First-principles data

Sr5In5Si in P-6m2; r²SCAN; E_above_hull: 145 meV per atom; cohesive energy of the solid: 2.76 eV/atom; density of states at the Fermi level: 0.43 per eV per atom; unrenormalized Sommerfeld coefficient γ_0: 11.2 mJ/(mol K²); mass per unit volume: 4.92 g/cm³
ordered Ag7In0.5Al0.5 in Amm2; r²SCAN; E_above_hull: 27 meV per atom; cohesive energy of the solid: 2.89 eV/atom; density of states at the Fermi level: 0.27 per eV per atom; unrenormalized Sommerfeld coefficient γ_0: 5.20 mJ/(mol K²); mass per unit volume: 9.83 g/cm³
AuInS2 in R-3m; r²SCAN; vibrational contribution to the entropy at 50 K: 27.2 J/(mol K); vibrational contribution to the entropy at 100 K: 59.6 J/(mol K); vibrational contribution to the entropy at 200 K: 109.6 J/(mol K); vibrational contribution to the entropy at 298 K: 144.4 J/(mol K); vibrational contribution to the entropy at 600 K: 210.8 J/(mol K); vibrational contribution to the entropy at 1000 K: 261.2 J/(mol K)
D1a WNi4; r²SCAN; isochoric molar heat capacity at 50 K: 20.5 J/(mol K); isochoric molar heat capacity at 100 K: 67.0 J/(mol K); isochoric molar heat capacity at 200 K: 105.0 J/(mol K); isochoric molar heat capacity at 298 K: 115.0 J/(mol K); isochoric molar heat capacity at 600 K: 122.0 J/(mol K); isochoric molar heat capacity at 1000 K: 124.0 J/(mol K); vs lab value: heat capacity 29 cal/(mol K) (298 K)